{"compound": "orthorhombic CuTaF₈", "space_group": "Cmcm", "method": "r2SCAN+rVV10", "remark": "the magnetic order is undecided", "magnetic moment [μB per atom]": 0.20}
{"compound": "orthorhombic CsPuF₄", "space_group": "Pnma", "method": "r2SCAN+U", "magnetic moment [μB per atom]": 0.83}
{"compound": "hexagonal Ta₂VMoC₄", "space_group": "P6₃/mmc", "method": "r2SCAN meta-GGA", "magnetic moment [μB per atom]": 0.00}
{"compound": "tetragonal Ba₅In", "space_group": "P4/mmm", "method": "r2SCAN meta-GGA", "magnetic moment [μB per atom]": 0.00}
{"compound": "rhombohedral Ca₂EuV₂O₈", "space_group": "R3̄m", "method": "r2SCAN meta-GGA", "magnetic moment [μB per atom]": 0.54}
{"compound": "monoclinic Co₃(AsO₄)₂·8H₂O", "space_group": "C2/m", "method": "r2SCAN+U+rVV10", "remark": "the magnetic order is undecided", "magnetic moment [μB per atom]": 0.08}
{"compound": "trigonal Ti₂WMoCo₈", "space_group": "P3m1", "system": "+5.4% shear strain between [0001] and [1-100]", "method": "optPBE-vdW", "magnetic moment [μB per atom]": 0.48}
{"compound": "Tl2ReCl2Br4", "space_group": "C2/m", "system": "(001) surface, 17.7 Å film", "method": "HSE06 hybrid DFT", "remark": "not the ground state", "magnetic moment [μB per atom]": 0.33}
{"compound": "chalcopyrite ZnSnAs2", "space_group": "I-42d", "method": "r2SCAN meta-GGA", "magnetic moment [μB per atom]": 0.00}
{"compound": "orthorhombic Na₂YbNb₂O₇", "space_group": "Imm2", "method": "r2SCAN meta-GGA", "magnetic moment [μB per atom]": 0.02}
{"compound": "orthorhombic FeRh₅Ir₆", "space_group": "Immm", "method": "r2SCAN meta-GGA", "magnetic moment [μB per atom]": 0.00}
{"compound": "orthorhombic Cu₅Fe", "space_group": "Cmmm", "method": "EV93", "magnetic moment [μB per atom]": 0.48}
{"compound": "W2CuGaAl4", "space_group": "P42/mcm", "method": "r2SCAN meta-GGA", "magnetic moment [μB per atom]": 0.00}
{"compound": "monoclinic NiGa₂MoO₆", "space_group": "C2/c", "method": "r2SCAN+U", "magnetic moment [μB per atom]": 0.00}
{"compound": "tetragonal Mn₆GaGe", "space_group": "P4/mmm", "system": "-2% biaxial strain in the (100) plane", "method": "DFT (PBEsol)", "magnetic moment [μB per atom]": 0.18}
{"compound": "BiRuF7", "space_group": "Pnnm", "method": "r2SCAN+rVV10", "magnetic moment [μB per atom]": 0.00}
{"compound": "orthorhombic ScMn₂B₆", "space_group": "Immm", "system": "spins alternating (110) planes", "method": "DFT (PBEsol)", "magnetic moment [μB per atom]": 0.00}
{"compound": "monoclinic Hg₂Cd₂TeS₃", "space_group": "C2", "method": "r2SCAN+rVV10", "magnetic moment [μB per atom]": 0.00}
{"compound": "tetragonal LaCu₂GaGe", "space_group": "P4/nmm", "method": "r2SCAN meta-GGA", "magnetic moment [μB per atom]": 0.00}
{"compound": "orthorhombic Y₂TeSe₂", "space_group": "Pnma", "method": "rev-vdW-DF2", "magnetic moment [μB per atom]": 0.00}
{"compound": "MnCr3(PO4)4", "space_group": "Pm", "method": "r2SCAN+U", "magnetic moment [μB per atom]": 0.04}
{"compound": "cubic MnGa₁₂(001) surface", "space_group": "Im3̄", "system": "7.5 Å film", "method": "DFT (PBEsol)", "magnetic moment [μB per atom]": 0.20}
{"compound": "tetragonal NdNbO₄", "space_group": "I4₁/a", "method": "DFT (PBEsol)", "magnetic moment [μB per atom]": 0.50}
{"compound": "monoclinic SrWBS₅", "space_group": "C2/m", "method": "r2SCAN meta-GGA", "magnetic moment [μB per atom]": 0.00}